Calculated properties

formula & space group & system & theory & electronic DOS in a window of about ±0.2 eV centered on the Fermi energy [states/eV per atom] \\
\hline
GeSeTe & Immm & at p = 4.5 GPa & optB86b-vdW & 0.389 \\